crystal; space group; functional; remark; result
rhombohedral AlCr2ScO6; R3, No. 146; LDA+U; -; unit cell volume (hexagonal axes, Z = 3) 286.7 Å³
alpha-strontium cyanamide; Pnma, No. 62; r2SCAN+rVV10; -; "unit-cell volume 262.6 Å³; number of formula units Z 4"
rhombohedral CrGaO3; R3c, No. 161; DFT (PBE); -; "volume of the unit cell (hexagonal axes) 300.6 Å³; number of atoms in the cell 30; volume per atom 10.02 Å³"
CsInH4; F-43m; DFT (r2SCAN); -; "unit cell volume 553.2 Å³; number of atoms in the cell 24"
tetragonal In2Rh; I4/mcm, No. 140; DFT (r2SCAN); doubtful; "conventional cell volume 253.6 Å³; number of formula units Z 4"
hexagonal ZnNb4C2P; P-6m2, No. 187; DFT (PBEsol); -; "unit cell volume (8 atoms) 110.4 Å³; volume per atom 13.80 Å³"
trigonal AlGaAsSb; P3m1, No. 156; PET-OMAD-S (machine-learned potential); -; "unit cell volume 103.6 Å³; number of formula units Z 1; volume per atom 25.90 Å³"
Cd4SSeTe2; Pm; r2SCAN+D3(BJ); -; "cell volume 243.9 Å³; number of formula units Z 1"
tetragonal Pt2W; I4/mmm, No. 139; DFT (r2SCAN); -; "volume of the conventional unit cell 93.27 Å³; number of formula units Z 2"
monoclinic Cu7Bi8AgO8Se2S6; Pm, No. 6; r2SCAN+rVV10; -; "unit cell volume 528.6 Å³; number of atoms in the cell 32"
wurtzite boron phosphide; P6_3mc, No. 186; MS2; -; unit cell volume (Z = 2) 46.43 Å³
triclinic CrPdF6; P-1, No. 2; r2SCAN+U; -; "cell volume 95.76 Å³; number of formula units Z 1"
post-perovskite magnesium metagermanate; Cmcm, No. 63; MACE-MPA-0 (machine-learned potential); -; "cell volume 188.4 Å³; number of atoms in the cell 20"
Rb6PtTe; Amm2; rev-vdW-DF2; -; "cell volume 847.0 Å³; number of atoms in the cell 16; volume per atom 52.94 Å³"
rhombohedral VP2S6; R3, No. 146; r2SCAN+D3(BJ); -; cell volume (hexagonal axes, 27 atoms) 562.8 Å³
Ta3GeC2; P63/mmc; DFT (r2SCAN); -; "unit-cell volume 156.8 Å³; number of formula units Z 2"
trigonal BaK2Ge2Te2O12; P-3, No. 147; vdW-DF-cx; -; "unit cell volume 282.7 Å³; number of formula units Z 1"
trigonal ScKSe2; P-3m1, No. 164; optB88-vdW; -; "volume of the unit cell 105.2 Å³; number of formula units Z 1"
IrGa; P63/mmc; rSCAN; -; conventional cell volume (Z = 2) 63.29 Å³
orthorhombic GaTa3; Cmmm, No. 65; DFT (PBEsol); -; conventional cell volume (Z = 2) 136.4 Å³
V4O7; P-1; r2SCAN+U; -; "conventional cell volume (22 atoms) 223.3 Å³; volume per atom 10.15 Å³"
NaAgZnSnS4; I-4; DFT (PBEsol); -; "volume of the unit cell 371.4 Å³; number of formula units Z 2"
Cu16B16PoSe16S15; P1; r2SCANh; -; "unit cell volume (64 atoms) 1004 Å³; volume per atom 15.68 Å³"
orthorhombic La6Si7Br3; Pmmn, No. 59; DFT (r2SCAN); -; "unit-cell volume 840.6 Å³; number of atoms in the cell 32; volume per atom 26.27 Å³"
KCd2InCl6; Fm-3m; r2SCAN+rVV10; -; volume of the unit cell (Z = 4) 1094 Å³
hexagonal tantalum disilicide; -; DFT (r2SCAN); -; "unit cell volume 129.7 Å³; number of atoms in the cell 9; volume per atom 14.41 Å³"
La4SnBiON; Pmn21; DFT (r2SCAN); -; cell volume V (Z = 2) 472.3 Å³
monoclinic Cu2Ir; C2/m, No. 12; DFT (r2SCAN); -; "conventional cell volume 150.6 Å³; number of atoms in the cell 12; volume per atom 12.55 Å³"
CsRbI2; P4/mmm; r2SCAN+rVV10; -; "volume of the conventional unit cell 176.6 Å³; number of formula units Z 1; volume per atom 44.16 Å³"
O3-NaCrO2; R-3m; DFT (PBEsol); -; "volume of the unit cell (hexagonal axes) 122.1 Å³; number of formula units Z 3; volume per atom 10.18 Å³"
cubic AuKTe; F-43m, No. 216; mBEEF; -; "unit cell volume 357.5 Å³; number of atoms in the cell 12; volume per atom 29.79 Å³"
trigonal NiFeMn; P3m1, No. 156; DFT (PBEsol); -; "volume of the unit cell 30.54 Å³; number of atoms in the cell 3"